DFT results

crystal & space group & theory & result \\
\hline
Sr₂MoO₅ & C2/m & r²SCAN & electronic permittivity 3.22; ionic permittivity 6.77; refractive index 1.79; birefringence 0.052; reflectance below the gap 0.081; electronic polarisability 14.0 Å³ per formula unit \\
Sr2ScAlO5 & Ima2 & HSE & electronic permittivity 3.34; refractive index 1.83; birefringence 0.072; reflectance below the gap 0.086; electronic polarisability 12.9 Å³ per formula unit \\
BiSeI & Pnma & HSE & electronic permittivity 8.97; refractive index 3.00; birefringence 0.639; reflectance below the gap 0.249; electronic polarisability 17.2 Å³ per formula unit \\
La₂Ag₂O₂TeS & P4mm & r²SCAN & electronic permittivity 6.87; ionic permittivity 15.8; refractive index 2.62; birefringence 0.077; reflectance below the gap 0.200; electronic polarisability 26.0 Å³ per formula unit \\